Compound & Space group & System & Functional & Result \\
\hline
CdCsSe3Y & Cmcm & - & r2SCAN & calculated Kane energy of the transition across the least direct gap 1.57 eV \\
InGeS & R-3m & - & r2SCAN+rVV10 & calculated Kane energy of the transition across the least direct gap 3.07 eV; calculated height of the onset of absorption above the band gap 0.16 eV \\
GeHf2SnTe6 & Cm & gap: G0W0, wavelength: 1064, thickness: 500 & r2SCAN+rVV10 & calculated Kane energy of the transition across the least direct gap 0.01 eV \\
CuGaNa2P2 & Pmmn & - & r2SCAN+rVV10 & calculated Kane energy of the transition across the least direct gap 1.31 eV \\